Computed values

r2SCAN+SOC gives ordered InSe0.25S0.75 (space group Pmn21) (remark: The undoped crystal's own electrons and holes change the coefficient by 10 μV/K or more up to 10¹⁸ per cm³ at 900 K, and the second set's often at heavier doping and lower temperature too. Those values hang on the gap, and on giving electrons and holes the same relaxation time. r2SCAN usually makes a gap too narrow. HSE06 gives these bands a gap of 1.48 eV) a Seebeck coefficient along a at zero doping and T = 600 K of -570 μV/K, a Seebeck coefficient along a at zero doping and T = 900 K of -476 μV/K, an undoped b-axis Seebeck coefficient at 600 K of -448 μV/K, an undoped b-axis Seebeck coefficient at 900 K of -370 μV/K, an intrinsic Seebeck coefficient along the c axis at 600 K of -583 μV/K and an intrinsic Seebeck coefficient along the c axis at 900 K of -422 μV/K.

r2SCAN+SOC predicts that TbIr3B2 (space group P6/mmm) (remark: The undoped crystal's own electrons and holes change the coefficient by 10 μV/K or more up to 10²¹ per cm³ at 300 K, up to 10²¹ at 600 K and up to 10²¹ at 900 K, and the second set's often at heavier doping and lower temperature too. Those values, of which some even have their sign reversed, hang on the overlap, and on giving electrons and holes the same relaxation time. r2SCAN can close a real gap. In the DFT code and without spin-orbit coupling, HSE06 gives these bands no gap) has an intrinsic Seebeck coefficient at room temperature of -11 μV/K, an intrinsic Seebeck coefficient at 600 K of -21 μV/K and an intrinsic Seebeck coefficient at 900 K of -28 μV/K.

r2SCAN+SOC predicts that La2AgP2O (space group C2/m) (remark: The undoped crystal's own electrons and holes change the coefficient by 10 μV/K or more up to 10¹⁹ per cm³ at 600 K and up to 10²⁰ at 900 K, and the second set's often at heavier doping and lower temperature too. Those values hang on the gap, and on giving electrons and holes the same relaxation time. r2SCAN usually makes a gap too narrow. HSE06 gives these bands a gap of 0.57 eV) has an intrinsic S at room temperature along the principal axis with the smallest σ of -125 μV/K, an intrinsic S at T = 600 K along the principal axis with the smallest σ of -76 μV/K and an intrinsic S at T = 900 K along the principal axis with the smallest σ of -91 μV/K.

HSE06+SOC predicts that CuSi2P3 (space group Imm2) has an intrinsic Seebeck coefficient at room temperature of -83 μV/K, an intrinsic Seebeck coefficient at 600 K of -49 μV/K and an intrinsic Seebeck coefficient at 900 K of -49 μV/K.

r2SCAN+SOC predicts that Ga4GeSb2Te (space group I-42m) (remark: The undoped crystal's own electrons and holes change the coefficient by 10 μV/K or more up to 10¹⁸ per cm³ at 600 K and up to 10¹⁹ at 900 K, and the second set's often at heavier doping and lower temperature too. Those values, of which some even have their sign reversed, hang on the gap, and on giving electrons and holes the same relaxation time. r2SCAN usually makes a gap too narrow. HSE06 gives these bands a gap of 0.74 eV) has a Seebeck coefficient along a at zero doping and T = 300 K of -336 μV/K, a Seebeck coefficient along a at zero doping and T = 600 K of -205 μV/K, a Seebeck coefficient along a at zero doping and T = 900 K of -158 μV/K, an intrinsic Seebeck coefficient along the c axis at room temperature of -338 μV/K, an intrinsic Seebeck coefficient along the c axis at 600 K of -170 μV/K and an intrinsic Seebeck coefficient along the c axis at 900 K of -119 μV/K.

r2SCAN+SOC gives ordered ZnSiAs0.5P1.5 (space group C2) a S (undoped, highest-σ direction, 900 K) of 9 μV/K, an intrinsic S at T = 900 K along the principal axis with the second-largest σ of -208 μV/K and an intrinsic S at T = 900 K along the principal axis with the smallest σ of -31 μV/K.

HSE06+SOC predicts that ordered GaSb0.125As0.875 (space group F-43m) has an intrinsic Seebeck coefficient at 600 K of -472 μV/K and an intrinsic Seebeck coefficient at 900 K of -306 μV/K.

r2SCAN+SOC predicts that ScGeSe3 (space group Cmc21) (remark: The undoped crystal's own electrons and holes change the coefficient by 10 μV/K or more up to 10²¹ per cm³ at 300 K, up to 10²¹ at 600 K and up to 10²¹ at 900 K, and the second set's often at heavier doping and lower temperature too. Those values, of which some even have their sign reversed, hang on the overlap, and on giving electrons and holes the same relaxation time. r2SCAN can close a real gap. HSE06 gives these bands no gap) has an intrinsic Seebeck coefficient at room temperature of 0 μV/K, an intrinsic Seebeck coefficient at 600 K of 0 μV/K and an intrinsic Seebeck coefficient at 900 K of -1 μV/K.

HSE06+SOC gives BaGa2Te4 (space group Cccm) an intrinsic Seebeck coefficient at 600 K of -405 μV/K and an intrinsic Seebeck coefficient at 900 K of -289 μV/K.

r2SCAN+SOC predicts that D022 VAl3 (space group I4/mmm) (remark: The undoped crystal's own electrons and holes change the coefficient by 10 μV/K or more up to 10²¹ per cm³ at 300 K, up to 10²¹ at 600 K and up to 10²¹ at 900 K, and the second set's often at heavier doping and lower temperature too. Those values hang on the overlap, and on giving electrons and holes the same relaxation time. HSE06 gives these bands no gap) has an intrinsic Seebeck coefficient at room temperature of 2 μV/K, an intrinsic Seebeck coefficient at 600 K of 3 μV/K and an intrinsic Seebeck coefficient at 900 K of 5 μV/K.

r2SCAN+SOC gives Sr6N2Te3 (space group I4/mmm) (remark: The undoped crystal's own electrons and holes change the coefficient by 10 μV/K or more up to 10¹⁸ per cm³ at 900 K, and the second set's often at heavier doping and lower temperature too. Those values hang on the gap, and on giving electrons and holes the same relaxation time. r2SCAN usually makes a gap too narrow. HSE06 gives these bands a gap of 1.59 eV) an intrinsic Seebeck coefficient at 600 K of -304 μV/K and an intrinsic Seebeck coefficient at 900 K of -268 μV/K.

HSE06+SOC gives SrIn (space group Fdd2) an intrinsic Seebeck coefficient along the c axis at room temperature of 29 μV/K, an intrinsic Seebeck coefficient along the c axis at 600 K of 20 μV/K and an intrinsic Seebeck coefficient along the c axis at 900 K of 5 μV/K.

HSE06+SOC gives IrSbSe (space group Pca21) a Seebeck coefficient along a at zero doping and T = 900 K of -29 μV/K, an undoped b-axis Seebeck coefficient at 900 K of 118 μV/K and an intrinsic Seebeck coefficient along the c axis at 900 K of 49 μV/K.

HSE06+SOC predicts that Cu2ZnIn2S5 (space group Cm) has a S (undoped, highest-σ direction, 600 K) of -192 μV/K, a S (undoped, highest-σ direction, 900 K) of -152 μV/K, an intrinsic S at T = 600 K along the principal axis with the second-largest σ of -773 μV/K, an intrinsic S at T = 900 K along the principal axis with the second-largest σ of -528 μV/K, an intrinsic S at T = 600 K along the principal axis with the smallest σ of -1039 μV/K and an intrinsic S at T = 900 K along the principal axis with the smallest σ of -700 μV/K.

HSE06+SOC gives RuPS (space group P21/c) a S (undoped, highest-σ direction, 600 K) of 295 μV/K, a S (undoped, highest-σ direction, 900 K) of 98 μV/K, an intrinsic S at T = 600 K along the principal axis with the second-largest σ of -342 μV/K, an intrinsic S at T = 900 K along the principal axis with the second-largest σ of 566 μV/K, an intrinsic S at T = 600 K along the principal axis with the smallest σ of 617 μV/K and an intrinsic S at T = 900 K along the principal axis with the smallest σ of -117 μV/K.

HSE06+SOC predicts that GeP2S6 (space group R3) has an intrinsic Seebeck coefficient at 900 K of -278 μV/K.